Simulation summary

At the PET-OMat-S (machine-learned potential) level, B₃As₂Sb in #156 shows a unit cell volume of 92.83 Å³ and a number of atoms in the cell of 6.

At the r²SCAN+rVV10 level, Fe₂Nb in #194 shows a unit cell volume (Z = 8) of 325.0 Å³ and a volume per atom of 13.54 Å³.

At the LC-ωPBE level, InB₃SbAs₃ in #1 shows a unit cell volume of 275.8 Å³, a number of formula units Z of 2 and a volume per atom of 17.24 Å³.

At the PET-MAD-S 1.6+D3(BJ) (machine-learned potential) level, NbTeI₃ in #13 shows a unit cell volume of 709.9 Å³ and a number of formula units Z of 4.